Calculated properties

r²SCAN+rVV10 run on Cu3SiSe4 [I-42m] finished: net magnetic moment = 0.00 μB per formula unit
r²SCAN run on Ba2SnWO6 [R3, No. 146] finished: total magnetization = 0.00 μB per formula unit
MS2 run on tetragonal Fe2B [I4/mcm] finished: net moment m per formula unit = 4.31 μB
r²SCAN+U run on MgV3O7 [Pmmn, No. 59] (remark: the magnetic order is undecided) finished: magnetic moment = 1.00 μB per formula unit
r²SCAN+U run on SmCrTeO6 [P-31c] (remark: 4f moments left out) finished: magnetic moment = 0.00 μB/formula unit
PBE run on Pd2NiCu2 [P4/mmm, No. 123] (remark: another spin order may be lower) finished: magnetic moment per formula unit = 0.83 μB
r²SCAN run on ZrTi2Fe [P4/mmm, No. 123] finished: total spin moment = 0.07 μB/formula unit
PBEsol run on VPtSi [F-43m] (remark: another spin order may be lower) finished: net moment = 1.00 μB/formula unit
r²SCAN+rVV10 run on Sr4CaO5 [I4/m, No. 87] finished: magnetic moment = 0.00 μB/formula unit
r²SCAN+rVV10 run on In2GaNpCl6 [R3, No. 146] finished: net magnetic moment = 4.0 μB/formula unit
r²SCAN run on Ti2Nb3CrN6 [P3m1] (remark: another spin order may be lower) finished: magnetic moment per formula unit = 2.36 μB
PBE0 run on EuZn2P2 [P-3m1] finished: total magnetization = 7.0 μB per formula unit